DFT results

Calculations on Ba2GaSe3 (C2) with r2SCAN meta-GGA yield a total spin moment per formula unit of 0.00 μB.
With r2SCAN+rVV10, we obtain for orthorhombic CaCuIn₃ (Pnma) a net moment of 0.00 μB/formula unit.
Calculations on SrCu2GeSe4 (P3121) with r2SCAN+rVV10 yield a magnetic moment of 0.00 μB/formula unit.
With HISS, we obtain for tetragonal GdAu₂Si₂ (P4/nmm) (remark: another spin order may be lower) a total magnetic moment of 7.10 μB/formula unit.
Calculations on orthorhombic Cu₂B₂Se₃S (Pmn2₁) with HSEsol yield a total spin moment of 0.00 μB per formula unit.
Calculations on tetragonal UPdAs₂ (P4/nmm) with optB86b-vdW+U (remark: another spin order may be lower) yield a total magnetic moment of 1.2 μB/formula unit.
Calculations on orthorhombic ScTaO₄ (scandium tantalate) (Cmmm) with DFT (PBEsol) yield a net magnetic moment of 0.00 μB/formula unit.
With r2SCAN+rVV10, we obtain for hexagonal Ga₂SeS (P6̄m2) a magnetic moment of 0.00 μB per formula unit.
With r2SCAN meta-GGA, we obtain for LaVMn2 (P3) a total magnetic moment of 0.22 μB/formula unit.
Calculations on VHf2S3Se3 (P3m1) with HSE06 hybrid DFT (remark: another spin order may be lower) yield a magnetic moment of 1.00 μB/formula unit.
With r2SCAN meta-GGA, we obtain for orthorhombic Mn₁₁Ge₈ (Pnma) a total magnetic moment per formula unit of 32.62 μB.
With HSE06 hybrid DFT, we obtain for MoZnInF6 (P312) a total magnetic moment of 3.00 μB per formula unit.
Calculations on HfCoP (Pnma) with DFT (PBEsol) yield a magnetic moment per formula unit of 0.00 μB.
Calculations on tetragonal ScAsPo (P4/nmm) with r2SCAN+rVV10 yield a total magnetic moment per formula unit of 0.00 μB.
With r2SCAN meta-GGA, we obtain for hexagonal La₅Ge₃ (P6₃/mcm) (remark: the magnetic order is undecided) a magnetic moment of 1.3 μB/formula unit.
Calculations on LuCeSn6 (P4/mmm) with DFT (PBEsol) (remark: another spin order may be lower) yield a total magnetic moment per formula unit of 0.59 μB.
With DFT (PBEsol), we obtain for VNbO4 (Cmmm) (remark: other calculations of this phase find no net moment) a magnetic moment of 1.81 μB per formula unit.
With DFT-LDA, we obtain for hexagonal Cr₂InB (P6₃/mmc) a magnetic moment per formula unit of 0.00 μB.
Calculations on orthorhombic MgNiZn (Cmcm) with r2SCAN meta-GGA yield a net moment per formula unit of 0.00 μB.
Calculations on SrCa3Ni (P-1) with r2SCAN+rVV10 yield a net magnetic moment of 0.18 μB per formula unit.
With r2SCAN meta-GGA, we obtain for rhombohedral GaAlSiO₄ (R3c) a magnetic moment per formula unit of 0.00 μB.
Calculations on Rb2CrSnCl6 (P-1) with r2SCAN+rVV10 yield a total spin moment of 0.00 μB/formula unit.
Calculations on Y2NS (R-3m) with r2SCANh yield a magnetic moment per formula unit of 0.00 μB.
Calculations on hexagonal zirconium monophosphide (P6₃/mmc) with r2SCAN meta-GGA yield a net moment of 0.00 μB/formula unit.
With r2SCAN meta-GGA, we obtain for monoclinic Co₃Rh₂PtNi₂ (Cm) (remark: another spin order may be lower) a total magnetic moment of 9.73 μB/formula unit.
Calculations on rhombohedral Mg₄Mn₃S₆Se (R3m) with r2SCAN meta-GGA (remark: another spin order may be lower) yield a total magnetic moment of 15.00 μB per formula unit.
With r2SCANh, we obtain for monoclinic Pb₂Ti₃O₈ (P2₁/m) a magnetic moment of 0.00 μB/formula unit.
With r2SCANh, we obtain for tetragonal ZnCdCu₂F₈ (I422) (remark: another spin order may be lower) a total magnetic moment per formula unit of 2.00 μB.
Calculations on monoclinic KEu(NH₂)₄ (C2/c) with r2SCAN meta-GGA yield a net magnetisation per formula unit of 6.00 Bohr magnetons.
Calculations on trigonal AlSnAsO₆ (P312) with r2SCAN meta-GGA yield a total magnetic moment per formula unit of 0.00 μB.
Calculations on orthorhombic Li₂CdSiO₄ (Pmn2₁) with r2SCAN meta-GGA yield a magnetic moment per formula unit of 0.00 μB.
Calculations on tetragonal Ba₂RuNbO₆ (P4/mmm) with DFT (PBEsol) (remark: another spin order may be lower) yield a total spin moment per formula unit of 1.01 μB.